Formula	Symmetry	Theory	Result
Fe<sub>6</sub>Ge<sub>2</sub>SiSn<sub>3</sub>	Immm, orthorhombic	AM05	unit cell volume 310.3 Å³; number of formula units Z 2; volume per atom 12.93 Å³
Hf<sub>3</sub>N<sub>6</sub>NbTi<sub>2</sub>	Cm, monoclinic	r2SCAN	unit cell volume (24 atoms) 260.4 Å³
Al<sub>5</sub>Co<sub>2</sub>NiPtRu	Amm2, orthorhombic	PBEsol	unit cell volume (20 atoms) 248.3 Å³
Pd	R-3m, rhombohedral	GFN1-xTB (tight binding)	unit cell volume (hexagonal axes) 143.0 Å³; number of atoms in the cell 9
Sn2PbSSeTe	I4mm	LDA	unit cell volume (12 atoms) 322.9 Å³
SnGe4Se2Te3	I4mm	PET-OMat-S (machine-learned potential)	unit cell volume 550.0 Å³; number of atoms in the cell 20
Ga2Al3P2As3	Cm	GFN1-xTB (tight binding)	unit cell volume 442.7 Å³; number of formula units Z 2
In<sub>3</sub>Mg	Pm-3m, cubic	PET-OMAD-S (machine-learned potential)	unit cell volume (4 atoms) 95.38 Å³
AsO<sub>2</sub>Tl	Pbcm, orthorhombic	r²SCAN+rVV10	unit cell volume (Z = 4) 287.4 Å³
BaGeSi	Pnma, orthorhombic	r2SCAN	unit cell volume (24 atoms) 722.9 Å³; volume per atom 30.12 Å³
YAg	Pm-3m	BLYP	unit cell volume 50.53 Å³; number of formula units Z 1
CaS<sub>2</sub>Sc	P6<sub>3</sub>/mmc, hexagonal	r2SCAN	unit cell volume (Z = 2) 160.6 Å³
As<sub>2</sub>Au<sub>2</sub>La	Cmcm, orthorhombic	r2SCAN	unit cell volume 430.4 Å³; number of atoms in the cell 20
KHSe	R3m	MACE-MPA-0 (machine-learned potential)	unit cell volume (hexagonal axes, Z = 3) 232.0 Å³
MgPb2SnS4	P2/m	HSE06	unit cell volume 191.4 Å³; number of formula units Z 1; volume per atom 23.93 Å³
AsTa	I4<sub>1</sub>md, tetragonal	r2SCAN	unit cell volume 139.1 Å³; number of atoms in the cell 8
TiCoC	P-62m	r2SCAN	unit cell volume 86.13 Å³; number of formula units Z 3; volume per atom 9.570 Å³
CoFeRuSi	F-43m, cubic	r2SCAN	unit cell volume 190.6 Å³; number of atoms in the cell 16
AgCa<sub>2</sub>Mg	P2<sub>1</sub>/m, monoclinic	vdW-DF-cx	unit cell volume (Z = 2) 225.3 Å³
MgPb<sub>2</sub>SSe<sub>2</sub>	Imm2, orthorhombic	PET-MAD-S 1.6 (machine-learned potential)	unit cell volume 306.9 Å³; number of formula units Z 2
OV	R-3m, rhombohedral	r²SCAN+U	unit cell volume (hexagonal axes) 242.4 Å³; number of formula units Z 12; volume per atom 10.10 Å³
AgNdTe<sub>4</sub>Th	P2/m, monoclinic	r²SCAN+rVV10	unit cell volume 494.2 Å³; number of atoms in the cell 14; volume per atom 35.30 Å³
ilmenite-type MnO<sub>3</sub>Sn	R-3, rhombohedral	PBEsol	unit cell volume (hexagonal axes) 358.3 Å³; number of formula units Z 6
O<sub>8</sub>Rb<sub>3</sub>V	I-42m, tetragonal	PBEsol+U	unit cell volume 376.5 Å³; number of formula units Z 2; volume per atom 15.69 Å³